Computed values

Formula, Symmetry, System, observed, Functional, Remark, Result
rhombohedral Cu4CrSe5, "R-3m, rhombohedral", -, -, r²SCAN+rVV10, -, ΔEf -0.34 eV per atom
orthorhombic Sr3Pd4As4, "Immm, orthorhombic", -, -, r2SCAN meta-GGA, -, color coordinate L* 70; CIELAB a* -1; b* coordinate in CIELAB colour space 9; CIELAB chroma C* 9
Ni3Rh3Cu, P63/m, -, -, r2SCAN meta-GGA, -, N(EF) 1.13 per eV per atom
tetragonal Ag3Au12Al, "P4/mmm, tetragonal", -, -, r2SCAN meta-GGA, -, bandgap calculated with spin–orbit coupling (SOC) 0.00 eV
Pt2SnBi, Pmmn, -, -, r2SCAN meta-GGA, -, stiffness matrix element C44 39.4 GPa; stiffness matrix element C55 25.6 GPa; stiffness matrix element C66 44.3 GPa
ThScAu2InSn, P-4m2, -, -, "r²SCAN, Reuss's bound at 300 K", -, r2SCAN Reuss-averaged bulk modulus at 300 K 91.7 GPa
orthorhombic La3CuO2S3, "Pnma, orthorhombic", temperature: 300 K, -, r2SCAN meta-GGA, -, "median velocity of phonons carrying heat along the best-conducting direction 1.6 km/s; median phonon lifetime (heat-carrying modes, κ_max direction) 8.4 ps"
La2AlSn2, C2/m, -, -, r2SCAN meta-GGA, -, unscreened Drude ħω_p 1.77 eV; minimum Drude plasma frequency over polarization directions 1.43 eV; energy of the lowest plasmon mode 12.82 eV; total solar absorptance of an opaque surface 49 %; daylight transmittance of a 10 nm film 26 %; hyperbolic window width 0.00 eV
orthorhombic Ho3FeB7, "Cmcm, orthorhombic", -, -, r2SCAN meta-GGA, -, shear elastic modulus 157 GPa; Young's modulus (Y) 362 GPa; Poisson's ratio σ 0.16; calculated density 8.50 g/cm3; bulk modulus (K) 176 GPa; universal anisotropy index (5G_V/GR + KV/KR − 6) 0.05
tetragonal MnWB, "P4/mbm, tetragonal", -, -, HSE06 hybrid DFT, doubtful, elastic tensor component C44 98.67 GPa; maximum local spin moment 4.014 μ_B; polycrystalline Poisson's ratio ν (Hill average) 0.196; longitudinal wave velocity of the polycrystalline aggregate 5.766 km/s; polycrystalline shear wave velocity 3.544 km/s; Debye temperature from elastic constants 505.7 K
monoclinic Sr2Ir2Si, "C2/c, monoclinic", -, -, r2SCAN meta-GGA, -, ΔEf -0.63 eV per atom
trigonal Cs3KAg2F9, "P-3m1, trigonal", -, -, r²SCAN shifted to the HSE06 gap, -, "ordinary refractive index at 589 nm 1.34; n (E ∥ c, λ = 589 nm) 4.14"
T2-MgAl2C2, P-3m1, interstitial C, -, r²SCAN with HSE06 band edges, -, charge-state transition level (2+/+) referenced to the VBM 0.71 eV; charge-state transition level (2+/+) under the CBM 1.79 eV; charge-state transition level (+/0) referenced to the VBM 1.05 eV; charge-state transition level (+/0) under the CBM 1.44 eV; charge-state transition level (0/-) referenced to the VBM 1.58 eV; charge-state transition level (0/-) under the CBM 0.92 eV
orthorhombic ScZnAl2, "Cmcm, orthorhombic", -, -, r2SCAN meta-GGA, -, optical absorption per unit volume of a small spherical particle in water between 400 and 700 nm 13 μm²/μm³; optical absorption per unit volume of a small spherical particle in water between 700 and 1350 nm 4.6 μm²/μm³
BeF2, P6222, holes, -, HSE06 + SOC, "The holes are so heavy that they may hop rather than move in bands, which the calculation assumes", thermoelectric power (TEP) at 600 K with doping of 1e+18 per cubic centimetre 894 μV K⁻¹; thermoelectric power (TEP) at 600 K with doping of 1e+19 per cubic centimetre 695 μV K⁻¹; thermoelectric power (TEP) at 600 K with doping of 1e+20 per cubic centimetre 497 μV K⁻¹; thermoelectric power (TEP) at 600 K with doping of 1e+21 per cubic centimetre 298 μV K⁻¹
monoclinic Ti6As2O, "C2/m, monoclinic", -, -, r2SCAN meta-GGA, -, intraband plasma frequency 2.67 eV; rms electron group velocity at EF 2.51 ×10⁵ m/s; ρλ 18.6 ×10⁻¹⁶ Ω m²; minimum plasma energy ħω_p 1.97 eV; maximum plasma frequency 3.06 eV; best-axis ρλ 14.6 ×10⁻¹⁶ Ω m²
orthorhombic Sr2IrPdIn4, "Amm2, orthorhombic", -, -, r2SCAN meta-GGA, -, bulk modulus 56 GPa
orthorhombic Pb2Cu3O2(NO3)2(SeO3)2, "Cmc21, orthorhombic", -, -, r²SCAN+U+rVV10, -, saturation magnetisation μ_0M_s 0.10 T
tetragonal Ca2Cu4AuAs3, "P-4m2, tetragonal", -, -, r2SCAN meta-GGA, -, optical absorption per unit volume of a small spherical particle in water between 400 and 700 nm 18 μm²/μm³; optical absorption per unit volume of a small spherical particle in water between 700 and 1350 nm 7.3 μm²/μm³
trigonal Cd2Hg4S3Se3, "P3m1, trigonal", +3.6% (0001) biaxial strain, -, HSE06 hybrid DFT, -, computed direct band gap 0.396 eV
rock salt lead telluride, -, "(111) surface plane, outermost layer half a plane of Te, subsurface Pb, from the bulk band edges", PbTe (Fm-3m): surface ionisation energy = 5 eV (photoemission threshold), HSE06 hybrid DFT, -, surface ionization potential 5.30 eV
Al2SeS, P2/m, -, -, PET-OMat-S+D3(BJ) (machine-learned potential), -, bulk modulus 31 GPa
tetragonal CsPb(BF4)Cl2, "P-4m2, tetragonal", -, -, r²SCAN shifted to the HSE06 gap + SOC, -, direct-transition absorption onset at α = 1 × 10⁴ cm⁻¹ 3.46 eV; computed blueshift of the absorption onset from the bandgap 0.14 eV; α at 589 nm (direct transitions only) 0.00 per μm; theoretical maximum power conversion efficiency of a 0.5 μm thick solar cell from direct absorption 1.4 %
K3AuSe2, R-3c, holes, -, HSE06 + SOC, -, max. power factor/τ (T = 300 K) 9.7 ×10¹⁰ W/(m K² s); max. power factor/τ (T = 600 K) 10 ×10¹⁰ W/(m K² s); max. power factor/τ (T = 900 K) 10 ×10¹⁰ W/(m K² s)
rhombohedral Rb2Ba(SeO3)2, "R-3m, rhombohedral", -, -, r²SCAN+rVV10 shifted to the HSE06 gap, -, "ordinary refractive index at 589 nm 1.62; n (E ∥ c, λ = 589 nm) 1.51"
tetragonal Mg2SnSiAs4, "I-4, tetragonal", -, -, LAK, -, ΔEf -0.38 eV per atom
TaWPt, P4/nmm, -, -, revTPSS, -, average volume per atom 16.2 Å³/atom
monoclinic SrNi2, "C2/m, monoclinic", -, -, r2SCAN meta-GGA, -, stiffness matrix element C44 19.1 GPa; stiffness matrix element C55 31.2 GPa; stiffness matrix element C66 28.6 GPa; stiffness matrix element C15 -11.0 GPa; stiffness matrix element C25 11.0 GPa; stiffness matrix element C35 17.7 GPa
orthorhombic HfZr5N3, "Cmmm, orthorhombic", "(010) surface plane, outermost layer Zr, subsurface Zr2N2 and Hf", -, r2SCAN meta-GGA, -, outward shift δz of outer Zr atoms with respect to mid-slab -0.17 angstrom
ZnCd4S2Te3, R3m, -, -, HSE06 hybrid DFT, -, computed bandgap 0.95 eV
tetragonal KAg2PTe4, "I-42m, tetragonal", -, -, DFT (PBEsol), -, lowest optical phonon frequency at Γ (imaginary shown as negative) -33.10 cm⁻¹
amorphous Zr0.3Ti0.7O2 deposited on GaN, -, -, -, r²SCAN with hybrid band edges, a learned potential made the glass; this method failed a lab check: barrier for electrons, conduction band offset (barrier for electrons) 0.655 eV